First-principles data

Q: What does PBEsol give for BaPdSe3 [P63/mmc]?
A: The volume of the conventional unit cell is 246.2 Å³ and the number of atoms in the cell is 10.

Task: estimate the PBEsol result for CsPbSiO3F [P-6m2].
Answer: volume of the conventional unit cell (7 atoms) 138.3 Å³

Task: estimate the PET-OMat-S+D3(BJ) (machine-learned potential) result for nickel phosphorus trisulfide [C2/m, #12].
Answer: volume of the conventional unit cell (20 atoms) 355.8 Å³

Task: estimate the r2SCAN result for Ga3AlPBi3 [Pmm2, #25].
Answer: volume of the conventional unit cell (8 atoms) 229.8 Å³ and volume per atom 28.73 Å³

Q: What does MACE-MPA-0 (machine-learned potential) give for Ti2Nb2Ru [R-3m, #166]?
A: The volume of the conventional unit cell (hexagonal axes, Z = 3) is 249.5 Å³.

Q: What does LDA give for NiBNP [P-6m2, #187]?
A: The volume of the conventional unit cell is 50.53 Å³, the number of atoms in the cell is 4 and the volume per atom is 12.63 Å³.

Task: estimate the rev-vdW-DF2 result for TaSe2 [R-3m].
Answer: volume of the conventional unit cell (hexagonal axes) 200.7 Å³ and number of formula units Z 3

Task: estimate the r2SCAN result for VW [Fd-3m, #227].
Answer: volume of the conventional unit cell 233.1 Å³ and number of formula units Z 8

Q: What does SCAN+rVV10 give for BeHgZn3S5 [Imm2]?
A: The volume of the conventional unit cell is 385.4 Å³, the number of formula units Z is 2 and the volume per atom is 19.27 Å³.

Q: What does PBEsol give for Ti6CON [P42nm]?
A: The volume of the conventional unit cell (18 atoms) is 220.3 Å³ and the volume per atom is 12.24 Å³.

Q: What does LDA give for SiSn [P63mc, #186]?
A: The volume of the conventional unit cell is 103.4 Å³ and the number of formula units Z is 2.

Q: What does r2SCAN give for antiperovskite Ca3BiN?
A: The volume of the conventional unit cell is 116.6 Å³ and the number of formula units Z is 1.